Simulation summary

[PBEsol] rhombohedral KLaSSe [R3m, No. 160]: volume of the conventional unit cell (hexagonal axes) = 356.7 Å³, number of atoms in the cell = 12
[PBEsol] CaPbSn2O6 [Pmm2]: unit cell volume (10 atoms) = 135.1 Å³
[SevenNet-0 (machine-learned potential)] monoclinic Ca2TaNbO7 [Cm, No. 8]: conventional cell volume (Z = 2) = 365.4 Å³, volume per atom = 16.61 Å³
[SG4] monoclinic In4NP2As [Pm, No. 6]: unit cell volume (Z = 1) = 184.1 Å³
[PET-OMAD-S (machine-learned potential)] β-KBiS2: volume of the conventional unit cell (hexagonal axes, 12 atoms) = 318.9 Å³
[revPBE+D3] hexagonal La3CuGeSe7 [P6_3, No. 173]: unit-cell volume = 589.4 Å³, number of atoms in the cell = 24, volume per atom = 24.56 Å³
[r²SCAN] Mn2FeS3 [P6322]: cell volume V = 197.8 Å³, number of formula units Z = 2
[r²SCAN+rVV10] rhombohedral GeSb2Te4 [R3m, No. 160]: cell volume (hexagonal axes, Z = 3) = 661.8 Å³
[r²SCAN] monoclinic Ba4Ir3C5 [C2/m, No. 12]: volume of the unit cell (Z = 2) = 512.9 Å³
[r²SCAN+D4] rhombohedral SbSiTe3 [R-3, No. 148]: unit cell volume (hexagonal axes) = 983.1 Å³, number of atoms in the cell = 30, volume per atom = 32.77 Å³
[r²SCAN] delafossite AgInO2: cell volume (hexagonal axes) = 177.0 Å³, number of formula units Z = 3
[LDA] trigonal WReS3Se [P3m1, No. 156]: unit cell volume (Z = 1) = 104.1 Å³
[LDA] Zr3Sc2Zn [P4/mmm]: volume of the unit cell (6 atoms) = 121.7 Å³
[r²SCAN+rVV10] K35F39 [P-1]: volume of the conventional unit cell = 1423 Å³, number of formula units Z = 1
[PET-OMat-S (machine-learned potential)] B33 HfPt [Cmcm]: volume of the conventional unit cell = 151.2 Å³, number of atoms in the cell = 8
[r²SCAN+rVV10] rhombohedral Y2InS [R3m, No. 160]: unit cell volume (hexagonal axes, Z = 3) = 299.6 Å³, volume per atom = 24.97 Å³